r2SCAN+U predicts that Sr3Fe2(SeO3)6 (R-3c) has a F_vib(50 K) of 64 meV atom⁻¹, a F_vib(100 K) of 62 meV atom⁻¹, a F_vib(200 K) of 50 meV atom⁻¹, a F_vib(298 K) of 31 meV atom⁻¹, a F_vib(600 K) of -65 meV atom⁻¹ and a F_vib(1000 K) of -247 meV atom⁻¹.